With PET-MAD-S 1.6 (machine-learned potential), we obtain for Al4Sr (I4/mmm) a volume of the unit cell of 221.9 Å³, a number of formula units Z of 2 and a volume per atom of 22.19 Å³.
Calculations on NiCoZr4 (I422) with DFT (r2SCAN) yield a volume of the unit cell (Z = 2) of 218.7 Å³.
With DFT (PBEsol), we obtain for Li8Mn3Hf (P3m1) (remark: not the ground state) a volume of the unit cell (12 atoms) of 188.4 Å³.
With DFT (r2SCAN), we obtain for Sc2SbS (R-3m) a volume of the unit cell (hexagonal axes) of 255.6 Å³ and a number of formula units Z of 3.
Calculations on Ag2Se (Pn-3m) with DFT (PBEsol) yield a volume of the unit cell (Z = 2) of 180.9 Å³.
Calculations on OsFeMnCoO6 (R3) with r2SCAN+U yield a volume of the unit cell (hexagonal axes, Z = 3) of 318.9 Å³.
With hybrid DFT (HSE06), we obtain for ZrSnN2 (R-3m) a volume of the unit cell (hexagonal axes) of 169.0 Å³, a number of atoms in the cell of 12 and a volume per atom of 14.08 Å³.
With BLYP, we obtain for N6H24Sb4S3O12F12 (P3) (remark: it relaxed far from the starting structure) a volume of the unit cell (183 atoms) of 2183 Å³.
Calculations on Al2PAs (R3m) with DFT (PBEsol) yield a volume of the unit cell (hexagonal axes) of 519.9 Å³ and a number of atoms in the cell of 24.
With DFT (r2SCAN), we obtain for Nb2Ni3Al (P63/mmc) a volume of the unit cell (Z = 2) of 159.6 Å³ and a volume per atom of 13.30 Å³.
With PET-MAD-S 1.6 (machine-learned potential), we obtain for Y6InBN8 (C2/m) a volume of the unit cell of 486.0 Å³ and a number of formula units Z of 2.
Calculations on Al8NiHf2 (P4/mmm) with DFT (r2SCAN) yield a volume of the unit cell (Z = 1) of 178.3 Å³.